Computed values

Q: What does AM05 give for Cs2H2SeS (Pm)?
A: The volume of the conventional unit cell (6 atoms) is 199.6 Å³.

Q: What does r²SCAN give for CaY2Ge (R-3m)?
A: The cell volume (hexagonal axes, 12 atoms) is 421.9 Å³.

Task: estimate the r²SCAN result for SmErRh2Ga4 (Amm2).
Answer: cell volume (Z = 2) 290.6 Å³ and volume per atom 18.16 Å³

Task: estimate the r²SCAN+rVV10 result for 1T-NbS2.
Answer: conventional cell volume 58.35 Å³, number of formula units Z 1 and volume per atom 19.45 Å³

Task: estimate the r²SCAN result for LaGa3O6 (Pbcn).
Answer: unit-cell volume 484.8 Å³, number of atoms in the cell 40 and volume per atom 12.12 Å³

Q: What does r²SCAN give for Y3CoO6 (Cmc21)?
A: The unit cell volume (Z = 4) is 530.0 Å³.

Task: estimate the DFT-LDA result for Pr2CuO4 (I4/mmm).
Answer: volume of the conventional unit cell 173.7 Å³ and number of atoms in the cell 14

Task: estimate the HSE result for Sb2O5 (C2/m).
Answer: unit-cell volume (56 atoms) 673.7 Å³ and volume per atom 12.03 Å³

Q: What does r²SCAN+rVV10 give for SrC18 (P-62m)?
A: The conventional cell volume (Z = 1) is 184.3 Å³.

Task: estimate the GGA-PBEsol result for Y2VIr2Rh (C2/m).
Answer: conventional cell volume (12 atoms) 207.7 Å³

Task: estimate the r²SCAN result for WCr4 (I4/m).
Answer: cell volume V (10 atoms) 122.8 Å³

Q: What does GGA-PBEsol give for UCoSb (F-43m)?
A: The conventional cell volume (12 atoms) is 242.1 Å³ and the volume per atom is 20.18 Å³.

Task: estimate the GGA-PBEsol result for LiSH (Ama2).
Answer: unit cell volume (12 atoms) 182.6 Å³

Task: estimate the SCAN result for Ba3SiTe3Se2 (P4212).
Answer: cell volume V (36 atoms) 1260 Å³

Q: What does HSE give for HfNb4 (C2/m)?
A: The volume of the unit cell is 187.0 Å³ and the number of atoms in the cell is 10.

Task: estimate the vdW-DF-cx result for SrPb2Cl6 (P-62m).
Answer: unit-cell volume (9 atoms) 222.7 Å³

Task: estimate the r²SCAN+rVV10 result for C17H14O8 (P-1).
Answer: volume of the conventional unit cell (Z = 2) 705.1 Å³ and volume per atom 9.040 Å³

Q: What does r²SCAN give for LiMg2Si (Fm-3m)?
A: The unit cell volume (Z = 4) is 284.0 Å³ and the volume per atom is 17.75 Å³.

Q: What does r²SCAN give for Ca2FeO4 (Cmce)?
A: The unit cell volume (28 atoms) is 327.9 Å³.

Q: What does GGA-PBEsol give for Fe2Co3Pt5 (P4/mmm)?
A: The unit cell volume (Z = 1) is 131.5 Å³.

Task: estimate the r²SCAN result for TlGeTaO5 (Pnma).
Answer: unit cell volume 450.9 Å³ and number of formula units Z 4

Task: estimate the PET-MAD-S 1.6+D3(BJ) (machine-learned potential) result for CdHg3S4 (I-42m).
Answer: unit cell volume 408.5 Å³ and number of atoms in the cell 16

Q: What does GGA-PBEsol give for Cd5HgS3Se3 (P3m1)?
A: The cell volume V is 319.3 Å³, the number of formula units Z is 1 and the volume per atom is 26.61 Å³.

Task: estimate the r²SCAN result for TiO2(B).
Answer: unit cell volume 285.4 Å³ and number of formula units Z 8